Calculated properties

## Na4PbO4 (space group P-1)
r²SCAN results
principal component of the electric field gradient at the lead site: -13.2 ×10²¹ V/m²
(Vxx − Vyy)/Vzz at the Pb site: 0.26

## GaP(111)B on a Ho2O2Se(0001) substrate, fit 2
r2SCAN+rVV10 results
work per unit area to separate the interface into two free surfaces: 1.07 J/m^2
shortest film–substrate distance: 1.83 angstrom
interface dipole potential step ΔV: 0.295 eV

## Mg5TiIn2 (space group Amm2)
r²SCAN results
intraband plasma frequency: 2.88 eV
rms Fermi velocity ⟨v_F²⟩^(1/2): 4.33 ×10⁵ m/s
product of resistivity and mean free path: 27.8 ×10⁻¹⁶ Ω m²
smallest principal plasma frequency: 2.71 eV
highest plasma frequency ωp in any direction: 3.05 eV
resistivity scaling figure of merit ρλ for the best axis: 24.7 ×10⁻¹⁶ Ω m²

## RbNCO (space group No. 160), lattice fixed to that of KNCO
r²SCAN results
εs: 3